Calculated properties

Cu₆CdO₈ (Fm3̄m, #225), (111) surface / DFT (r2SCAN) / r²SCAN adsorption energy of O: 2.91 eV / r²SCAN adsorption energy of OH: 0.74 eV / difference in adsorption energy (O minus OH) at the r2SCAN level: 2.16 eV